## Ba2Te3 (P-1)
HSE06 + spin-orbit coupling results
intrinsic electrical conductivity in the most conductive direction divided by the relaxation time at 900 K: 0.0087 ×10¹⁸ per Ω m s
undoped electrical conductivity normalised by relaxation time τ (second principal axis, 900 K): 0.0012 ×10¹⁸ per Ω m s
smallest eigenvalue of the σ/τ tensor at zero doping and 900 K: 0.00066 ×10¹⁸ per Ω m s

## NiTe (R3m), sheet, 2 layers
r2SCAN+D3(BJ) results
cleaving energy: 0.64 J m⁻²

## CoNi2Pb (P4/mmm)
optB88-vdW+SOC results
calculated bandgap: 0.00 eV

## ZrAsTe (P4/nmm)
linear response in r2SCAN results
remark: relaxed again to a c axis 7% longer than its try's
electron-phonon coupling strength: 0.27